Computed values

* SnSiGeC in Imm2: DFT-PBE unit-cell volume 294.7 Å³, number of formula units Z 4
* Li2Pd(IO3)6 in P3: DFT-r2SCAN volume of the unit cell (27 atoms) 392.6 Å³
* SrMgO2 in P3121: DFT (LDA) volume of the unit cell 175.7 Å³, number of formula units Z 3, volume per atom 14.64 Å³
* AuAgPd2In in R3m: OFR2 cell volume V (hexagonal axes, Z = 3) 253.6 Å³
* Al4P2AsSb in P-42m: DFT (LDA) conventional cell volume 180.3 Å³, number of atoms in the cell 8
* MgCdZn2O4 in P4mm: DFT-PBEsol cell volume (8 atoms) 107.6 Å³
* Ni3(BO3)2 in Pnnm: BLYP conventional cell volume (22 atoms) 212.3 Å³, volume per atom 9.650 Å³
* LaYNb2O8 in C2: DFT-PBE unit cell volume (24 atoms) 323.0 Å³, volume per atom 13.46 Å³
* Zn4SnO5 in Pbca: r2SCAN+rVV10 unit-cell volume (80 atoms) 1065 Å³, volume per atom 13.31 Å³
* RuRh2 in Amm2: DFT-r2SCAN unit cell volume (24 atoms) 327.4 Å³
* SbSe2 in P-1: PET-MAD-S 1.6+D3(BJ) (machine-learned potential) unit cell volume (6 atoms) 168.2 Å³
* Cd2SeTe in P3m1: SCAN volume of the unit cell 125.9 Å³, number of formula units Z 1
* WMoCl6 in R32: r2SCAN+U+rVV10 cell volume (hexagonal axes) 1173 Å³, number of atoms in the cell 48, volume per atom 24.44 Å³
* LuTaRu4Sn2 in R-3m: DFT-r2SCAN volume of the conventional unit cell (hexagonal axes, 24 atoms) 394.6 Å³
* Sr2AgZn in Pm: DFT-PBEsol volume of the unit cell 120.8 Å³, number of atoms in the cell 4
* AuCu5 in P2/m: EAM (force field) cell volume V 74.99 Å³, number of formula units Z 1